{"formula": "omeiite (OsAs2)", "sg": "Pnnm", "xc": "revPBE", "unit cell volume [Å³]": 105.5, "number of formula units Z": 2}
{"formula": "hexagonal Ga2IrCa3Ba3", "sg": "P-62m, No. 189", "xc": "r²SCAN", "unit cell volume [Å³]": 306.2, "number of atoms in the cell": 9, "volume per atom [Å³]": 34.02}
{"formula": "trigonal AlGa3Sb4", "sg": "P3m1, No. 156", "xc": "MACE-MPA-0 (machine-learned potential)", "unit cell volume [Å³]": 238.2, "number of formula units Z": 1}
{"formula": "trigonal Ag2La6SiGeS14", "sg": "P3, No. 143", "xc": "r²SCAN", "volume of the unit cell [Å³]": 557.0, "number of atoms in the cell": 24}
{"formula": "ThRhIn5", "sg": "P4/mmm", "xc": "r²SCAN+rVV10", "conventional cell volume [Å³]": 164.8, "number of atoms in the cell": 7, "volume per atom [Å³]": 23.54}
{"formula": "monoclinic TmErRb2Se4", "sg": "P2/m, No. 10", "xc": "r²SCAN+rVV10", "cell volume (Z = 1) [Å³]": 234.5}
{"formula": "monoclinic CrMo4V8", "sg": "C2/m, No. 12", "xc": "r²SCAN", "cell volume V (26 atoms) [Å³]": 357.8}
{"formula": "rhombohedral Hf3Sc2N4", "sg": "R-3m, No. 166", "xc": "r²SCAN", "volume of the unit cell (hexagonal axes, 27 atoms) [Å³]": 344.2, "volume per atom [Å³]": 12.75}
{"formula": "rhombohedral Na3PO4", "sg": "R3c, No. 161", "xc": "r²SCAN", "cell volume (hexagonal axes) [Å³]": 602.9, "number of atoms in the cell": 48}
{"formula": "Sc5ZrIn4", "sg": "P4/mmm", "xc": "MACE-MPA-0 (machine-learned potential)", "remark": "doubtful: it relaxed to a cell whose proportions differ from the given one's by over 8%", "volume of the unit cell (10 atoms) [Å³]": 229.1}
{"formula": "triclinic V4OF11", "sg": "P1, No. 1", "xc": "r²SCAN+U", "unit cell volume (16 atoms) [Å³]": 199.8}
{"formula": "tetragonal MnZr2", "sg": "I4/mmm, No. 139", "xc": "OFR2", "unit cell volume (Z = 2) [Å³]": 107.8}